{"formula": "MnNiP2", "sg": "Pmn21", "xc": "r2SCAN", "mean atoms-in-molecules (AIM) basin volume for Mn [Å^3]": 9.3, "mean atoms-in-molecules (AIM) basin volume for Ni [Å^3]": 9.9, "mean atoms-in-molecules (AIM) basin volume for P [Å^3]": 14.9}
{"formula": "tetragonal cerium(IV) silicate", "sg": "I4_1/amd", "case": "O(i) center", "xc": "DD-RSH-CAM", "remark": "further charges may be stable", "double donor level (+1/+2) above Ev [eV]": 1.17, "double donor level (+1/+2) below Ec [eV]": 4.26, "donor level (0/+1) above Ev [eV]": 1.81, "donor level (0/+1) below Ec [eV]": 3.62, "transition level (-2/0) above Ev [eV]": 4.07, "transition level (-2/0) below Ec [eV]": 1.36}